According to DFT (r2SCAN), SrSO3 in P21/m (at 300 K) has a median MFP of heat-carrying phonons of 9.2 nm, a median group velocity of heat-carrying phonons of 2.7 km s⁻¹ and a median phonon lifetime (heat-carrying modes) of 3.1 ps.